Ta8In (space group I4/mmm, tetragonal) by DFT-r2SCAN -> conventional cell volume (Z = 2) 331.6 Å³, volume per atom 18.42 Å³
MgHg4SeTe4 (space group Imm2) by PET-OMat-S (machine-learned potential) -> conventional cell volume 699.0 Å³, number of atoms in the cell 20, volume per atom 34.95 Å³
Sc4Pt3Zn (space group P4/mmm) by DFT-r2SCAN -> conventional cell volume (Z = 1) 143.1 Å³, volume per atom 17.89 Å³
WAs2 (space group I4/mmm, tetragonal) by r2SCAN+rVV10 (remark: doubtful: it relaxed to a cell whose proportions differ from the given one's by over 8%) -> conventional cell volume (Z = 2) 110.4 Å³
LuNbO4 (space group P21, monoclinic) by DFT-PBE -> conventional cell volume 143.8 Å³, number of formula units Z 2
Pt2SnO6 (space group P21/c, monoclinic) by DFT-HSE06 -> conventional cell volume 199.6 Å³, number of atoms in the cell 18
WRh3 (space group P63/mmc) by DFT-r2SCAN -> conventional cell volume 112.8 Å³, number of formula units Z 2
YReNSeF2 (space group P-1, triclinic) by r2SCAN+rVV10 -> conventional cell volume (Z = 8) 787.7 Å³
HgZnSeTe (space group P3m1, trigonal) by Stillinger-Weber (force field) -> conventional cell volume (4 atoms) 112.9 Å³, volume per atom 28.22 Å³
Y2ScInN4 (space group P4/mmm) by MACE-MPA-0 (machine-learned potential) -> conventional cell volume 108.7 Å³, number of formula units Z 1, volume per atom 13.59 Å³
Ca2AgCuS2F2 (space group P-4m2, tetragonal) by AM05 -> conventional cell volume (8 atoms) 125.8 Å³, volume per atom 15.73 Å³
Na2B8O13 (space group P21/c, monoclinic) by MACE-MPA-0 (a learned potential that was trained on PBE), at its own relaxed structure and not DFT's -> conventional cell volume 1056 Å³, number of atoms in the cell 92
Ag2BC (space group P-6m2, hexagonal) by SevenNet-0 (machine-learned potential) -> conventional cell volume 50.77 Å³, number of formula units Z 1, volume per atom 12.69 Å³
RbLiH2Br4 (space group I222, orthorhombic) by AM05 -> conventional cell volume 460.8 Å³, number of atoms in the cell 16, volume per atom 28.80 Å³
KSbI4 (space group C2/m, monoclinic) by SevenNet-0+D3(BJ) (machine-learned potential) -> conventional cell volume (12 atoms) 507.4 Å³
Cr6AgSe8 (space group R-3, rhombohedral) by DFT (LDA) -> conventional cell volume (hexagonal axes, Z = 3) 756.5 Å³, volume per atom 16.81 Å³
GeCl4 (space group I-43m, cubic) by r2SCAN+D4 -> conventional cell volume (10 atoms) 345.0 Å³
Zr3Co2Ge4 (space group C2/m, monoclinic) by DFT-r2SCAN -> conventional cell volume 295.6 Å³, number of formula units Z 2
Pt4Pd6LiZn (space group I4/mmm) by DFT-PBEsol -> conventional cell volume 341.3 Å³, number of formula units Z 2
Mo3B (space group P2/m, monoclinic) by DFT-r2SCAN -> conventional cell volume 1039 Å³, number of formula units Z 20
NbVO4 (space group I41md, tetragonal) by DFT-PBEsol -> conventional cell volume (24 atoms) 258.4 Å³, volume per atom 10.77 Å³
Pd5InSb (space group P4/mmm, tetragonal) by DFT-r2SCAN -> conventional cell volume (7 atoms) 121.0 Å³
cubic BaTiO3 by DFT-HSE06 -> conventional cell volume (Z = 1) 62.90 Å³, volume per atom 12.58 Å³
Bi2TeS2 (space group R3m, rhombohedral) by HSE06+D3 -> conventional cell volume (hexagonal axes) 404.1 Å³, number of formula units Z 3
SrSn4 (space group Imma, orthorhombic) by DFT-r2SCAN -> conventional cell volume 580.4 Å³, number of atoms in the cell 20, volume per atom 29.02 Å³
Li3SrMnN3 (space group R-3) by DFT-PBE -> conventional cell volume (hexagonal axes, 48 atoms) 563.5 Å³, volume per atom 11.74 Å³
MgEr2 (space group I4/mmm) by DFT-PBEsol -> conventional cell volume (6 atoms) 173.0 Å³
PbCd3Se2Te2 (space group Cm, monoclinic) by DFT (LDA) -> conventional cell volume 405.9 Å³, number of formula units Z 2, volume per atom 25.37 Å³
L10 NiCu (space group P4/mmm) by DFT-PBE -> conventional cell volume 22.73 Å³, number of atoms in the cell 2
Mn2Fe2PtNi3 (space group C2/m, monoclinic) by DFT-r2SCAN -> conventional cell volume (16 atoms) 197.6 Å³
BAlNP (space group R3m) by PET-MAD-S 1.6 (machine-learned potential) -> conventional cell volume (hexagonal axes, 12 atoms) 137.4 Å³
Mn2Pb3Se2Te3 (space group R3m) by DFT-PBEsol (remark: not the ground state) -> conventional cell volume (hexagonal axes) 813.3 Å³, number of formula units Z 3